Simulation summary

wurtzite GaN (space group P6_3mc), C–As complex (C_{Ga}–As_{N}); HSE06 (remark: As_N–C_Ga(+5) may not be converged; As_N–C_Ga can rearrange into a lower defect); metastable (4+/5+) CTL above the VBM: 0.64 eV; metastable (4+/5+) CTL below the CBM: 2.56 eV
cubic Sc6Sn2C (space group Fm-3m); r2SCAN; imaginary part of the interband dielectric function at 3 eV: 12; imaginary part of the interband dielectric function at 5 eV: 12
orthorhombic Fr2SnO3 (space group Cmcm); r2SCAN; calculated band-gap energy: 2.84 eV
trigonal VPtS3Te (space group P3m1), on the lattice of SnPtS3Te; HISS; maximum site-projected spin moment: 1.798 μ_B
orthorhombic FeSbO4 (space group Cmmm); r2SCAN+U; heat of formation: -1.69 eV/atom
rhombohedral RbZn2InO4 (space group R-3m); HSE06; cell volume per atom: 13.7 Å³ per atom
orthorhombic La2Ru (space group Pnma), (010) face; r2SCAN; surface energy σ: 0.78 J/m^2
Zn2Ge3O8 (space group C2/m), at 300 K; r2SCAN; lattice thermal conductivity along the a axis: 9.5 W/m-K; lattice thermal conductivity along the b axis: 9.6 W/m-K; κ_lat (c axis): 13 W/m-K
Pd2Pt3Zn3 (space group Immm); r2SCAN; plasma frequency ω_p: 4.41 eV; root mean square (RMS) electron velocity on the Fermi surface: 5.34 ×10⁵ m/s; ρλ: 15.6 ×10⁻¹⁶ Ω m²; lowest plasma frequency ω_p: 3.77 eV; largest principal value of ω_p: 5.15 eV; ρλ along the most favorable axis: 13.2 ×10⁻¹⁶ Ω m²
CaB2C2 (space group I4/mcm), self-trapped hole; r2SCAN (remark: no self-trapped carrier was found); E_ST: 0.00 eV
Nb4SbS8 (space group P63/mmc); r2SCAN; electric field gradient V_zz at Sb: 6.10 ×10²¹ V/m²; electric field gradient asymmetry η at the antimony nucleus: 0.00; Sb quadrupolar coupling magnitude: 80.1 MHz; highest Sb NQR frequency: 24.0 MHz
rhombohedral Rb2K2CdBi2 (space group R-3m); PBEsol; frequency of the lowest Γ-point optical mode (negative values denote imaginary frequencies): 15.92 cm^-1
orthorhombic Cs2SO4 (space group Pnma); r2SCAN; RMS atomic displacement (Cs, a axis, 298 K): 0.148 Å; rms displacement of Cs along the b axis at 298 K: 0.141 Å; root-mean-square displacement of cesium along the c axis at 298 K: 0.142 Å; RMS atomic displacement (S, a axis, 298 K): 0.123 Å; rms displacement of S along the b axis at 298 K: 0.118 Å; root-mean-square displacement of sulfur along the c axis at 298 K: 0.118 Å
Ni2Sc2O7 (space group Fd-3m), holes; r2SCAN+U+SOC (remark: The undoped crystal's own electrons and holes change the coefficient by 10 μV/K or more up to 10¹⁹ per cm³ at 900 K, and the second set's often at heavier doping and lower temperature too. Those values hang on the gap, and on giving electrons and holes the same relaxation time. HSE06 gives these bands a gap of 1.99 eV); Seebeck coefficient at 300 K and a carrier concentration of 1e+18 cm⁻³: 685 μV K⁻¹; Seebeck coefficient at 300 K and a carrier concentration of 1e+19 cm⁻³: 487 μV K⁻¹; Seebeck coefficient at 300 K and a carrier concentration of 1e+20 cm⁻³: 292 μV K⁻¹; Seebeck coefficient at 300 K and a carrier concentration of 1e+21 cm⁻³: 119 μV K⁻¹
rock-salt YTe (space group Fm-3m); r2SCAN+rVV10 (remark: metallic, and in good metals electrons carry most of the heat); K/G: 2.67; longitudinal speed of sound: 4.08 km/s; shear sound velocity: 2.04 km/s; average sound velocity: 2.29 km/s; Debye temperature θ_D: 222 K; lower limit of lattice thermal conductivity: 0.48 W/m-K
orthorhombic K2ZrO3 (space group Pnma); r2SCAN; average frequency weighted by the K partial VDOS: 129 cm^-1; average frequency weighted by the Zr partial VDOS: 241 cm^-1; average frequency weighted by the O partial VDOS: 375 cm^-1